{"compound": "RhCoMoTa", "space_group": "Pmmm, no. 47", "method": "HSE12", "electronic DOS in a window of about ±0.4 eV centered on the Fermi energy [states/eV per atom]": 0.528, "frequency of the highest optical mode at Γ in the computed cell [cm-1]": 260.7}
{"compound": "Mn2As", "space_group": "P4/nmm", "method": "r2SCAN", "abs. cross section per particle volume (small sphere in water, 400–700 nm) [μm²/μm³]": 15, "abs. cross section per particle volume (small sphere in water, 700–1350 nm) [μm²/μm³]": 4.8}
{"compound": "MgO", "system": "Fe_i, under the most favorable growth conditions for the defect", "method": "r2SCAN with HSE06 band edges", "remark": "further charges may be stable", "energy of formation for net charge +3 with the electron chemical potential at the VBM [eV]": 0.37, "energy of formation for net charge +2 with the electron chemical potential at the VBM [eV]": 1.74, "energy of formation for net charge +1 with the electron chemical potential at the VBM [eV]": 5.21, "energy of formation for net charge 0 with the electron chemical potential at the VBM [eV]": 10.52}
{"compound": "BaLaZr2O5", "space_group": "P4/mmm", "method": "r2SCAN", "average volume per atom [A^3/atom]": 15.4}
{"compound": "Ru2CuAg", "space_group": "Pmmm", "method": "PBEsol", "electronic DOS in a window of about ±0.2 eV centered on the Fermi energy [states/eV per atom]": 1.267, "avg. Fermi velocity v_F [10⁵ m/s]": 3.266, "G_VRH [GPa]": 62.10, "polycrystalline Young's modulus (Hill) [GPa]": 169.2, "Hill-averaged Poisson ratio": 0.362, "speed of sound (longitudinal, polycrystalline) [km/s]": 5.071}
{"compound": "Pt5Cu6Zn", "space_group": "Immm", "method": "r2SCAN", "electronic density of states N(E_F) with SO coupling [per eV per atom]": 0.41, "binding energy per atom relative to free atoms (SOC included) [eV atom⁻¹]": 4.42}
{"compound": "Pd3V2", "space_group": "I4/mmm, no. 139", "method": "r2SCAN", "shortest V–Pd bond length [angstrom]": 2.67}
{"compound": "ordered Ga0.5Sc0.5BN2", "space_group": "I-4m2, no. 119", "method": "PET-OMAD-S (machine-learned potential)", "remark": "doubtful: it relaxed to a cell whose proportions differ from the given one's by over 8%", "enthalpy of formation [eV atom⁻¹]": -0.38}
{"compound": "Ag3K2CsSb2", "space_group": "R-3m, no. 166", "method": "r2SCAN+rVV10", "shortest Ag–Sb bond length [angstrom]": 2.71, "shortest K–Sb bond length [angstrom]": 3.58, "shortest Cs–Sb bond length [angstrom]": 4.00}
{"compound": "Ga4Au3Ba2Sb", "space_group": "P-4m2, no. 115", "method": "r2SCAN", "unscreened Drude plasma energy [eV]": 3.47, "smallest principal Drude plasma energy ħω_p [eV]": 1.85, "lowest plasmon energy ħω_pl [eV]": 11.46, "negative of the ratio of the real to the imaginary part of the permittivity at 633 nm": 0.14, "solar absorptivity of the opaque material [%]": 39, "luminous transmittance of a 10 nm thick film [%]": 25}
{"compound": "HgNa4P2", "space_group": "R-3m, no. 166", "system": "O_P, under the most favorable growth conditions for the defect", "method": "r2SCAN+rVV10 with HSE06 band edges", "remark": "further charges may be stable", "energy of formation for net charge +1 with the electron chemical potential at the VBM [eV]": 1.85, "energy of formation for net charge 0 with the electron chemical potential at the VBM [eV]": 2.89, "energy of formation for net charge -1 with the electron chemical potential at the VBM [eV]": 3.86}
{"compound": "C15H14N4O", "space_group": "P-1, no. 2", "method": "r2SCAN+rVV10", "occupation n_2p per C atom": 2.7, "occupied C 2p band center relative to the valence band maximum [eV]": -5.11, "occupation n_1s per H atom": 0.6, "occupied H 1s band center relative to the valence band maximum [eV]": -6.01, "occupation n_2p per O atom": 3.8, "occupied O 2p band center relative to the valence band maximum [eV]": -5.62}